Calculations on Ag3Ga2BiSe6 [C2/m] with PET-OMAD-S (machine-learned potential) yield a cell volume (Z = 2) of 503.9 Å³.
Calculations on cubic VC with rSCAN yield a cell volume of 71.13 Å³ and a number of atoms in the cell of 8.
With optB86b-vdW, we obtain for cubic perovskite TlMnCl3 [Pm-3m] a cell volume (5 atoms) of 122.2 Å³.
With RPBE, we obtain for TiSiO4 [P-3m1] a cell volume of 251.0 Å³, a number of formula units Z of 2 and a volume per atom of 20.92 Å³.
Calculations on Ga2ZnSe4 [Fd-3m] with r2SCAN yield a cell volume (Z = 8) of 1220 Å³.
Calculations on ordered GaP0.5As0.5 [P21/m] with PET-OMAD-S (machine-learned potential) yield a cell volume of 172.4 Å³, a number of atoms in the cell of 8 and a volume per atom of 21.56 Å³.
Calculations on RbI2 [P4/mmm] with r2SCAN+rVV10 yield a cell volume (6 atoms) of 284.2 Å³.
With PBE, we obtain for In2Zn2Fe2Tb5 [Pbam] a cell volume (22 atoms) of 497.2 Å³ and a volume per atom of 22.60 Å³.
Calculations on C10H12CuN6S2 [P21/c] with r2SCAN+rVV10 yield a cell volume of 658.4 Å³, a number of atoms in the cell of 62 and a volume per atom of 10.62 Å³.
Calculations on Cu3Ni2 [C2/m] with PBE yield a cell volume (10 atoms) of 114.6 Å³ and a volume per atom of 11.46 Å³.
Calculations on MgCaRb2Sb2 [P21/m] with HSE06 yield a cell volume (Z = 2) of 451.9 Å³.
Calculations on Pt2B [P4/mmm] with PET-OMat-S (machine-learned potential) yield a cell volume (3 atoms) of 39.56 Å³.